Simulation summary

[r2SCAN with HSE06 band edges] film of ScAl3 on CdZnTe2(110) (remark: this method failed its lab check): Schottky barrier height for electrons = 0.44 eV, Schottky barrier height for holes = 1.03 eV
[r2SCAN+rVV10 with HSE06 band edges] 1L TiS3/ZrSiTe (remark: this method failed a lab check: a barrier's change between two contacts, against spectra): Schottky barrier height for electrons = 0.38 eV, Schottky barrier height for holes = 0.736 eV
[r2SCAN with HSE06 band edges] film of Sm on ZnTe(001) (remark: this method failed a lab check: a barrier's change between two contacts on one III–V crystal; this method failed a lab check: a barrier's change between two nitrides or other such compounds on Si or Ge; 4f levels left out): Schottky barrier height for electrons = 0.770 eV, Schottky barrier height for holes = 1.19 eV
[r2SCAN+rVV10 with HSE06 band edges] I4/mcm W5Si3(110) on F-43m InP(110) (remark: this method failed a lab check: a barrier's change between two metals on one substrate): Schottky barrier height for electrons = 0.522 eV, Schottky barrier height for holes = 0.859 eV